Calculated properties

| compound | symmetry | functional | vibrational entropy (50 K) [J/(mol K)] | vibrational entropy (100 K) [J/(mol K)] | vibrational entropy (200 K) [J/(mol K)] | vibrational entropy (298 K) [J/(mol K)] | vibrational entropy (600 K) [J/(mol K)] | vibrational entropy (1000 K) [J/(mol K)] |
|---|---|---|---|---|---|---|---|---|
| Ba3Fe2NbO9 | P-3m1 | r²SCAN+U | 20 | 86 | 230 | 345 | 584 | 770 |
| TaSe3 | P21/m | r²SCAN+rVV10 | 14.0 | 46.0 | 100.4 | 136.8 | 204.8 | 255.2 |
| BaMn(CO3)F2 | P63/m | r²SCAN+U | 19.2 | 62.4 | 137.6 | 193.6 | 307.2 | 400.8 |
| kagome Fe3Sn2 | - | r²SCAN | 17.5 | 58.5 | 127.0 | 172.5 | 257.5 | 320.5 |